Simulation summary

compound; space group; system; method; result
CaScAl; #194; -; DFT (r2SCAN); "hull distance 122 meV/atom; E_coh 3.43 eV/atom; DOS at the Fermi level 0.22 per eV per atom; unenhanced Sommerfeld coefficient γ 1.56 mJ/(mol K²); ρ 2.48 g/cm3"
Hf3N; #167; -; DFT (r2SCAN); "hull distance 23 meV/atom; E_coh 7.00 eV/atom; DOS at the Fermi level 0.66 per eV per atom; unenhanced Sommerfeld coefficient γ 6.20 mJ/(mol K²); ρ 13.16 g/cm3; formation enthalpy with spin-orbit coupling -1.030 eV/atom"
(0001) Co surface; #166; 6.7 Å film; PBEsol+DMFT; γel 35.99 mJ/(mol K²)
YPd2Si; #194; -; PBEsol+DMFT; γel 3.976 mJ/(mol K²)